DFT results

crystal  symmetry  functional  distance to the next valence band of its spin [eV]
ULaRb₂Se₄  P2/m, monoclinic  r²SCAN+rVV10  0.01
Na₂NiSe₂O₆  P3̄, trigonal  r²SCAN+U  0.05
PdNiPbO₄  Imma, orthorhombic  r²SCAN+U  0.00
LiTlFe2Br8  C2/m  r²SCAN+U+rVV10  0.00